Computed values

chalcopyrite AgInS2 in I-42d / r²SCAN / rms vibrational amplitude of silver along a single axis at T = 298 K 0.186 Å / rms vibrational amplitude of indium along a single axis at T = 298 K 0.122 Å / rms vibrational amplitude of sulfur along a single axis at T = 298 K 0.129 Å
TiVO3 in R-3 / r2SCAN+U / rms vibrational amplitude of titanium along a single axis at T = 298 K 0.062 Å / rms vibrational amplitude of vanadium along a single axis at T = 298 K 0.061 Å / rms vibrational amplitude of oxygen along a single axis at T = 298 K 0.071 Å
L21 Ni2ZnGe / r²SCAN / rms vibrational amplitude of nickel along a single axis at T = 298 K 0.116 Å / rms vibrational amplitude of zinc along a single axis at T = 298 K 0.100 Å / rms vibrational amplitude of germanium along a single axis at T = 298 K 0.086 Å
Sr2MnTiO6 in P4/mmm / r2SCAN+U / rms vibrational amplitude of strontium along a single axis at T = 298 K 0.074 Å / rms vibrational amplitude of manganese along a single axis at T = 298 K 0.051 Å / rms vibrational amplitude of titanium along a single axis at T = 298 K 0.057 Å / rms vibrational amplitude of oxygen along a single axis at T = 298 K 0.084 Å
CuGaCr4Se8 in F-43m / r²SCAN / rms vibrational amplitude of copper along a single axis at T = 298 K 0.104 Å / rms vibrational amplitude of gallium along a single axis at T = 298 K 0.085 Å / rms vibrational amplitude of chromium along a single axis at T = 298 K 0.080 Å / rms vibrational amplitude of selenium along a single axis at T = 298 K 0.082 Å
La2ZnPtO6 in R-3 / r²SCAN / rms vibrational amplitude of lanthanum along a single axis at T = 298 K 0.082 Å / rms vibrational amplitude of zinc along a single axis at T = 298 K 0.074 Å / rms vibrational amplitude of platinum along a single axis at T = 298 K 0.056 Å / rms vibrational amplitude of oxygen along a single axis at T = 298 K 0.107 Å
sinoite (Si2ON2) / r²SCAN / rms vibrational amplitude of silicon along a single axis at T = 298 K 0.054 Å / rms vibrational amplitude of oxygen along a single axis at T = 298 K 0.081 Å / rms vibrational amplitude of nitrogen along a single axis at T = 298 K 0.065 Å
Ca5MgS6 in C2/m / r²SCAN / rms vibrational amplitude of calcium along a single axis at T = 298 K 0.089 Å / rms vibrational amplitude of magnesium along a single axis at T = 298 K 0.114 Å / rms vibrational amplitude of sulfur along a single axis at T = 298 K 0.087 Å